DFT results

Crystal & Space group & Functional & Result \\
\hline
ScInN$_{2}$ & R$\bar{3}$m, rhombohedral & DFT (r2SCAN) & unit cell volume (hexagonal axes) 143.9 Å³; number of formula units Z 3; volume per atom 11.99 Å³ \\
dicobalt carbide & Pnnm, orthorhombic & PET-OMat-S (machine-learned potential) & unit cell volume (6 atoms) 54.78 Å³; volume per atom 9.131 Å³ \\
Hf$_{3}$Se$_{4}$Te$_{2}$ & P$\bar{3}$m1, trigonal & r2SCAN+D3(BJ) & unit cell volume (9 atoms) 243.5 Å³ \\
AlCu & R$\bar{3}$m, rhombohedral & DFT-PBEsol & unit cell volume (hexagonal axes) 79.92 Å³; number of atoms in the cell 6 \\
PdPtSi$_{2}$ & Pmc2$_{1}$, orthorhombic & SevenNet-l3i5 (machine-learned potential) & unit cell volume 122.3 Å³; number of atoms in the cell 8 \\
zirconium disulphide & P2$_{1}$/c, monoclinic & GFN1-xTB (tight binding) & unit cell volume (Z = 4) 253.1 Å³; volume per atom 21.10 Å³ \\
caesium hexachloroantimonate & R$\bar{3}$, rhombohedral & WC & unit cell volume (hexagonal axes, Z = 3) 733.4 Å³; volume per atom 30.56 Å³ \\
caesium antimony bromide & P$\bar{3}$m1, trigonal & rev-vdW-DF2 & unit cell volume (14 atoms) 518.6 Å³; volume per atom 37.04 Å³ \\
BaPbTa$_{2}$S$_{6}$ & P4/mmm, tetragonal & vdW-DF3-opt1 & unit cell volume 222.5 Å³; number of formula units Z 1 \\
LiNbPt$_{2}$ & P4/mmm, tetragonal & DFT-PBEsol & unit cell volume (Z = 1) 56.62 Å³ \\
Cs$_{2}$Ag$_{2}$Cl$_{5}$ & P4/mmm, tetragonal & r2SCAN+rVV10 & unit cell volume (9 atoms) 267.0 Å³ \\
CuFeO2 & Pmc21 & hybrid DFT (HSE06) & unit cell volume (8 atoms) 95.28 Å³ \\
Mo$_{2}$Sn$_{3}$S$_{10}$ & C2/m, monoclinic & rev-vdW-DF2 & unit cell volume (Z = 2) 634.9 Å³ \\
CuGa$_{4}$As$_{3}$S$_{2}$ & I$\bar{4}$m2, tetragonal & DFT (r2SCAN) & unit cell volume (Z = 2) 421.4 Å³; volume per atom 21.07 Å³ \\
RuRh$_{2}$Pd & R$\bar{3}$m, rhombohedral & DFT (r2SCAN) & unit cell volume (hexagonal axes) 167.4 Å³; number of formula units Z 3 \\
CdZnHg$_{2}$Se$_{3}$Te & Cm, monoclinic & DFT (r2SCAN) & unit cell volume 463.7 Å³; number of formula units Z 2 \\